Calculated properties

formula & space group & system & functional & remark & result & expt. \\
\hline
Ba2 Ga1 O5 Sc1 & Imma & - & r2SCAN & - & high-frequency dielectric constant 3.96; ionic part of the relative permittivity 15.0; index of refraction 1.99; birefringence magnitude 0.029; reflectivity below the band gap 0.110; electronic polarizability αe 16.3 Å³ per formula unit & - \\
CaMgSi2O6 & C2/c & - & HSE06 & - & high-frequency dielectric constant 2.57; index of refraction 1.60; birefringence magnitude 0.026; reflectivity below the band gap 0.054; electronic polarizability αe 10.3 Å³ per formula unit & refractive index 1.67 (diopside, at 589 nm, single value), size of the birefringence 0.029 (diopside, single crystal, natural gem mineral) \\
Bi1 K2 Mo1 O8 P1 & Ibca & - & HSE06 & - & high-frequency dielectric constant 2.96; index of refraction 1.72; birefringence magnitude 0.036; reflectivity below the band gap 0.070; electronic polarizability αe 20.5 Å³ per formula unit & - \\
Mg2 Se4 Si1 & I-42m & - & r2SCAN and r2SCAN+rVV10 & - & high-frequency dielectric constant 4.62; ionic part of the relative permittivity 2.45; index of refraction 2.15; birefringence magnitude 0.003; reflectivity below the band gap 0.133; electronic polarizability αe 24.3 Å³ per formula unit & - \\
Mn3 O14 P4 Sr1 & P2_1/c & - & r2SCAN+U and HSE06 & - & high-frequency dielectric constant 2.78; ionic part of the relative permittivity 5.08; index of refraction 1.67; birefringence magnitude 0.022; reflectivity below the band gap 0.062; electronic polarizability αe 24.0 Å³ per formula unit & - \\
Mn1 P2 S6 & C2 & - & r2SCAN+rVV10 and HSE06 & - & high-frequency dielectric constant 8.61; ionic part of the relative permittivity 2.01; index of refraction 2.93; birefringence magnitude 0.919; reflectivity below the band gap 0.242; electronic polarizability αe 32.2 Å³ per formula unit & - \\
montroydite (HgO) & Pnma & - & HSE06 & - & high-frequency dielectric constant 5.15; index of refraction 2.27; birefringence magnitude 0.405; reflectivity below the band gap 0.151; electronic polarizability αe 4.44 Å³ per formula unit & refractive index 2.5 (montroydite, at 589 nm), size of the birefringence 0.28 (montroydite, at 671 nm, greatest minus least index, Li light) \\
ReO3-type ScF3 & - & based on the r2SCAN crystal structure & HSE06 & on the structure from r²SCAN & high-frequency dielectric constant 2.01 & - \\
Li1 O2 V1 & C2/m & - & HSE06 & - & high-frequency dielectric constant 4.41; index of refraction 2.10; birefringence magnitude 0.471; reflectivity below the band gap 0.126; electronic polarizability αe 4.54 Å³ per formula unit & - \\
Ag5 B2 F12 & P-1 & - & HSE06 & - & high-frequency dielectric constant 2.72; index of refraction 1.65; birefringence magnitude 0.142; reflectivity below the band gap 0.060; electronic polarizability αe 21.7 Å³ per formula unit & - \\
As5 B1 O20 Pb6 & P-4 & - & HSE06 & - & high-frequency dielectric constant 3.61; index of refraction 1.90; birefringence magnitude 0.009; reflectivity below the band gap 0.096; electronic polarizability αe 56.5 Å³ per formula unit & - \\
Co1 O3 Sn1 & R3c & - & HSE06 & - & high-frequency dielectric constant 4.25; index of refraction 2.06; birefringence magnitude 0.051; reflectivity below the band gap 0.120; electronic polarizability αe 7.00 Å³ per formula unit & - \\
Bi2 Ge3 Te6 & R-3m & - & r2SCAN and r2SCAN+rVV10 & has imaginary modes & high-frequency dielectric constant 39.1; index of refraction 6.26; birefringence magnitude 1.228; reflectivity below the band gap 0.525; electronic polarizability αe 73.4 Å³ per formula unit; max. polar LO freq. 160 cm-1 & - \\
Ag2Ga2Te3S & C2 & - & r2SCAN and r2SCAN+rVV10 & - & high-frequency dielectric constant 8.99; ionic part of the relative permittivity 2.62; index of refraction 3.00; birefringence magnitude 0.031; reflectivity below the band gap 0.250; electronic polarizability αe 38.3 Å³ per formula unit & - \\
Cs1 In5 S8 & C2/m & - & HSE06 & - & high-frequency dielectric constant 6.05; index of refraction 2.46; birefringence magnitude 0.093; reflectivity below the band gap 0.178; electronic polarizability αe 51.2 Å³ per formula unit & - \\
Mg1 O4 Pd1 Zn1 & Imma & - & HSE06 & - & high-frequency dielectric constant 5.15; index of refraction 2.27; birefringence magnitude 0.438; reflectivity below the band gap 0.151; electronic polarizability αe 10.5 Å³ per formula unit & - \\